{"formula": "GaAlO3", "sg": "R-3", "xc": "G0W0 from r2SCAN", "complexity factor of the holes by G0W0": 5.7, "hole mass by G0W0, in the lightest direction [mₑ]": 1.62, "hole mass by G0W0, in the heaviest direction [mₑ]": 2.11, "assured complexity factor of the holes by G0W0": 5.7, "assured density-of-states mass of the holes by G0W0 [mₑ]": 6.14}